{"compound": "MgCd2ZnO4", "space_group": "Imma, no. 74", "method": "r2SCAN", "total magnetic moment per formula unit [μB]": 0.00}
{"compound": "Au2TlSb2", "space_group": "C2/m, no. 12", "method": "r2SCAN+rVV10", "magnetic moment [μB/formula unit]": 0.00}